| Compound | Space group | Case | Theory | Result |
|---|---|---|---|---|
| rhombohedral Al<sub>4</sub>Hf<sub>2</sub>ZrC<sub>6</sub> | #160 | boron atom occupying a carbon lattice site (B<sub>C</sub>) (site 2 of 6), 1/24 substitution | r²SCAN | lattice parameter a 3.325 Å; unit-cell parameter c 49.27 Å; mean distance between the dopant and its 5 nearest neighbours 2.088 Å; change in cell volume per atom 0.849 % |
| orthorhombic Sn<sub>3</sub>Ge<sub>2</sub> | #22 | - | r²SCAN | lattice parameter a 6.214 Å; b-axis lattice constant 6.215 Å; unit-cell parameter c 31.16 Å |